DFT results

compound  symmetry  theory  result
CoNi3Cu4  Cmm2  DFT-PBEsol  volume of the unit cell 173.2 Å³; number of formula units Z 2
TiNbCo5Pt  Pmm2  PET-OMat-S (machine-learned potential)  volume of the unit cell (Z = 1) 99.58 Å³
hexagonal CoRu  P63/mmc, No. 194  DFT (r2SCAN)  volume of the unit cell 49.72 Å³; number of atoms in the cell 4
cubic ScTa3  Fm-3m, No. 225  sX-LDA  volume of the unit cell 289.1 Å³; number of formula units Z 4; volume per atom 18.07 Å³
rhombohedral Nb2NiAl3  R-3m, No. 166  MACE-MPA-0 (machine-learned potential)  volume of the unit cell (hexagonal axes) 271.3 Å³; number of atoms in the cell 18
monoclinic Tl2Se3Cl2  C2, No. 5  r2SCAN+rVV10  volume of the unit cell 414.0 Å³; number of atoms in the cell 14
hexagonal tungsten phosphide (WP)  P-6m2, No. 187  DFT (LDA)  volume of the unit cell 28.28 Å³; number of formula units Z 1; volume per atom 14.14 Å³
Heusler Co2TiSn  Fm-3m  r2SCAN+rVV10  volume of the unit cell 220.0 Å³; number of atoms in the cell 16
trigonal IrCu4Ag  P3m1, No. 156  optB86b-vdW  volume of the unit cell (6 atoms) 79.65 Å³
monoclinic BaSrAgB2S6  Cm, No. 8  WC  volume of the unit cell 475.1 Å³; number of formula units Z 2
rhombohedral MgCdTeSe  R3m, No. 160  HSE06+D3  volume of the unit cell (hexagonal axes) 352.0 Å³; number of formula units Z 3; volume per atom 29.33 Å³
monoclinic Pb4SSeTe2  P2/m, No. 10  DFT-PBE  volume of the unit cell 254.7 Å³; number of formula units Z 1
TiGe2O6  P-31m  DFT-PBEsol  volume of the unit cell (Z = 1) 86.66 Å³; volume per atom 9.629 Å³
tetragonal Cs2MnBr5  P4/mmm, No. 123  DFT (r2SCAN)  volume of the unit cell 309.8 Å³; number of formula units Z 1
CaZn2  Imma  optB88-vdW  volume of the unit cell (Z = 4) 249.6 Å³
orthorhombic TiNb2Pt  Ama2, No. 40  DFT (r2SCAN)  volume of the unit cell 268.7 Å³; number of formula units Z 4
hexagonal RhIr2  P63/mmc, No. 194  DFT (r2SCAN)  volume of the unit cell (6 atoms) 84.30 Å³
Sc2GeO4  R-3m  r2SCAN+D3(BJ)  volume of the unit cell (hexagonal axes, Z = 3) 298.6 Å³
rhombohedral Ti2V3Cu  R-3m, No. 166  DFT-PBEsol  volume of the unit cell (hexagonal axes, 18 atoms) 252.0 Å³
HfTi3CN3  Pm-3m  HSE03  volume of the unit cell (8 atoms) 81.00 Å³
AlGa3GeSb2Te  Cm  r2SCAN+D3(BJ)  volume of the unit cell 438.5 Å³; number of atoms in the cell 16
orthorhombic Mn2NiAgAl4  Pmmm, No. 47  PET-OMat-S (machine-learned potential)  volume of the unit cell 109.4 Å³; number of formula units Z 1
UIn3  Pm-3m  DFT (r2SCAN)  volume of the unit cell (Z = 1) 99.28 Å³
rhombohedral AuCoS2  R-3m, No. 166  B1WC  volume of the unit cell (hexagonal axes, 12 atoms) 195.1 Å³; volume per atom 16.26 Å³